Computed values

| crystal | symmetry | case | functional | remark | result |
|---|---|---|---|---|---|
| MnRh6Pt | P4/mmm | - | DFT (r2SCAN) | - | theoretical bandgap energy 0.0 eV |
| V5SiB2 | I4/mcm | - | DFT (r2SCAN) | - | B_0 240 GPa |
| Sc-Ru-Zn compound Sc2RuZn | Fm-3m | - | DFT (r2SCAN) | - | unscreened Drude ħω_p 4.68 eV; lowest-energy plasmon 13.65 eV; solar absorptance α_s (opaque) 44 %; daylight transmittance of a 10 nm film 26 %; mean imaginary dielectric constant ε₂ due to interband transitions at wavelengths of 800 to 2500 nm 29 |
| lithium aluminate (LiAlO2) | I4_1/amd | - | DFT (r2SCAN) | without LO-TO splitting | highest Γ-point phonon frequency 654 cm^-1 |
| Cr(110) on Li-ended LiAlO2(101) (γ-LiAlO2 structure) | - | - | r2SCAN+rVV10 | this method failed a lab check: a work of adhesion's change between two substrates | reversible work per unit area to separate the interface into two free surfaces 0.98 J/m2; work of adhesion (capped at twice the metal surface energy) 0.98 J/m2; Young contact angle θ_Y 133 ° |
| ordered In0.5Al0.5As | R3m | substitutional C on the As site (C_As), site 3a at 0 0 0.62 | r2SCAN+rVV10 with HSE06 band edges | - | ε(0/−1) − E_v 0.04 eV; E_c − ε(0/−1) 1.34 eV |
| Mg-In-Bi compound Mg14InBi | P4/mmm | neutral Mg vacancy defect (Vac_Mg) (site 5 of 5), 32-atom cell, from the pure elements | DFT-PBEsol | - | formation energy E_f 0.7 eV |
| KCmSiS4 | P21 | - | r2SCAN+rVV10 | - | theoretical smallest valence-to-conduction band separation at the same k-point 3.09 eV |
| barium ruthenium oxide (Ba3RuO6) | P2_1/c | - | DFT (r2SCAN) | has imaginary modes; may be too low, without LO-TO splitting | maximum phonon wavenumber 703 cm^-1 |
| SrCuSbOSe2 | P21/m | O vacancy, in the growth that favours it most | r2SCAN with HSE06 band edges | further charges may be stable | formation energy with the Fermi level at midgap 1.48 eV |
| Fm-3m Al(110) on Pnnm OsAs2(010), fit 3 | - | - | r2SCAN+rVV10 | this method failed a lab check: work of separation | work per unit area to separate the interface into two free surfaces 1.64 J/m2 |
| Bi2Ba5OSe | P4/mmm | negative charge carriers (e⁻) | HSE06 with spin–orbit coupling | - | maximum PF/τ at 300 K 7.0 ×10¹⁰ W/(m K² s); maximum PF/τ at 600 K 21 ×10¹⁰ W/(m K² s); maximum PF/τ at 900 K 37 ×10¹⁰ W/(m K² s) |
| FrPtTl | C2/m | - | DFT (r2SCAN) | - | volume 35 Å³ per atom |
| weberite-type U2Ba2O7 | - | - | r2SCAN+U shifted to the HSE06 gap | - | static refractive index n(0) 1.98; ε_∞ 3.93; refractive index at 589 nm 2.02; Δn (long-wavelength limit) 0.031; birefringence value (Δn) at λ = 589 nm 0.033; V-number 34 |
| Ga3CuAs2Te2 | P-4m2 | Ga-on-Cu antisite (Ga_Cu) | r2SCAN+rVV10 with HSE06 band edges | further charges may be stable | ε(+2/+1) − E_v 0.90 eV; E_c − ε(+2/+1) 0.03 eV; ε(+1/0) − E_v 0.92 eV; E_c − ε(+1/0) 0.01 eV |
| CrAl3Ca4SiBO14 | P1 | - | r2SCAN+U | - | effective electron mass in the a direction 3.9 m0 |
| silver copper aluminum telluride (AgCuAl2Te4) | I-42m | - | r2SCAN+rVV10 | - | m_e* 0.17 m0 |
| SrAgScSe3 | P21/m | - | r2SCAN shifted to the HSE06 gap | - | theoretical offset of the absorption onset above the band gap 0.70 eV; photon energy at which the direct absorption coefficient reaches 10 μm⁻¹ 2.81 eV; α_dir(589 nm) 0.93 per μm; ideal solar conversion efficiency of a 0.5 micron thick PV cell without phonon-assisted absorption 15.9 % |
| BeMgSi2As4 | I-4 | - | DFT (r2SCAN) | - | theoretical largest energy gap near the Fermi level 1.477 eV; theoretical energy gap between occupied and unoccupied states 1.477 eV |
| Ca-Ni-Ga compound CaNi2Ga2 | I4/mmm | - | DFT (r2SCAN) | - | maximum integrated spin magnetization within an atomic sphere 0.22 Bohr magnetons |
| RhPt2Ge3 | R-3c | - | DFT (r2SCAN) | - | real part of the dielectric constant at a wavelength of 633 nm -7.6; imaginary permittivity ε″ at 633 nm 14 |
| CrTiCoSi | F-43m | on the lattice of CrMnCoSi | DFT-PBEsol | - | density of states within about 0.2 eV of the Fermi energy 0.979 states/eV per atom; Fermi velocity averaged over the Fermi surface 1.494 10⁵ m/s; DOS spin polarization near E_F -82.52 %; maximum site-projected spin moment 0.709 Bohr magnetons |
| Li2BaMg2Si2 | R-3m | - | r2SCAN with spin–orbit coupling | The undoped crystal's own electrons and holes change the coefficient by 10 μV/K or more up to 10²⁰ per cm³ at 300 K, up to 10²⁰ at 600 K and up to 10²⁰ at 900 K, and the second set's often at heavier doping and lower temperature too. Those values, of which some even have their sign reversed, hang on the overlap, and on giving electrons and holes the same relaxation time. r2SCAN can close a real gap. HSE06 gives these bands no gap | thermoelectric power of the undoped crystal at 300 K with density-of-states scattering -12 uV/K; thermoelectric power of the undoped crystal at 600 K with density-of-states scattering -16 uV/K; thermoelectric power of the undoped crystal at 900 K with density-of-states scattering -19 uV/K |
| VCrMnGe | F-43m | - | SOGGA | doubtful | volume 12 Å³ per atom |
| ScRh3Si2 | Imma | - | DFT (r2SCAN) | - | spectral reflectance R(λ) at 450 nm 45 %; spectral reflectance R(λ) at 550 nm 50 %; spectral reflectance R(λ) at 633 nm 55 %; spectral reflectance R(λ) at 650 nm 54 % |
| AlPbO3 | P-31m | - | DFT (r2SCAN) | - | m_e* 0.14 m0 |
| manganese palladium telluride (Mn2PdTe4) | C2/m | - | DFT (r2SCAN) | - | electronic DOS at the Fermi energy 0.42 per eV per atom |
| Fe-Co-Ga compound FeCo6Ga3 | P2_1/m | (100) slab | DFT (r2SCAN) | - | E_surf 1.9 J/m2 |
| Ti-Co-Cu-Al compound Ti4CoCu8Al3 | P4/mmm | at 8 GPa | optB86b-vdW | - | theoretical bandgap energy 0.0 eV |
| ordered Sr0.5Ca0.5O2 | C2 | - | r2SCANh | - | static k value 8 |
| Y-Mg-Pd compound Y2Mg3Pd2 | C2/m | - | DFT (r2SCAN) | - | elastic modulus c11 106 GPa; elastic modulus c12 57.3 GPa; elastic modulus c13 42.1 GPa; elastic modulus c22 95.4 GPa; elastic modulus c23 55.9 GPa; elastic modulus c33 103 GPa |
| strontium tin fluoride (Sr2SnF8) | Cm | - | DFT (r2SCAN) | - | theoretical smallest valence-to-conduction band separation at the same k-point 5.31 eV; theoretical electronic band gap E_g with SOC included 5.31 eV |